Calculations on AlScY2O6 (P2_1/c) with DFT-r2SCAN yield an ω_LO,max of 721 cm⁻¹.
With DFT-r2SCAN, we obtain for β-WLa2O6 (P2_12_12_1) an ω_LO,max of 884 cm⁻¹.
With DFT-r2SCAN, we obtain for Ba3Si2B6O16 (P-1) an ω_LO,max of 1448 cm⁻¹.
Calculations on Sn(BF4)F (Cc) with r²SCAN and r²SCAN+rVV10 yield an ω_LO,max of 1213 cm⁻¹.
With r²SCAN and r²SCAN+rVV10, we obtain for L-SbOF an ω_LO,max of 664 cm⁻¹.
With r²SCAN and HSE06, we obtain for VCo3Se2S2 (Cmm2) an ω_LO,max of 426 cm⁻¹.
Calculations on BaLiH3 (Pm-3m) with DFT-r2SCAN yield an ω_LO,max of 992 cm⁻¹.
Calculations on Sb3O4Cl (P2/c) with DFT-r2SCAN yield an ω_LO,max of 770 cm⁻¹.
With PBEsol+U, we obtain for CaIr2O6 (P-31m) an ω_LO,max of 607 cm⁻¹.
With DFT-r2SCAN, we obtain for ZrBaN2 (P4/nmm) an ω_LO,max of 746 cm⁻¹.
Calculations on dehydrated dioptase (CuSiO3) with PBEsol+U yield an ω_LO,max of 1071 cm⁻¹.
Calculations on YBaSe2F (P4/mmm) with r²SCAN and r²SCAN+rVV10 yield an ω_LO,max of 492 cm⁻¹.
Calculations on GaHfSbO6 (P42nm) with DFT-r2SCAN yield an ω_LO,max of 798 cm⁻¹.
Calculations on BaPt(PO4)2 (C2/m) with DFT-r2SCAN yield an ω_LO,max of 1178 cm⁻¹.
Calculations on CuBiF6 (R-3) with r²SCAN and HSE06 yield an ω_LO,max of 565 cm⁻¹.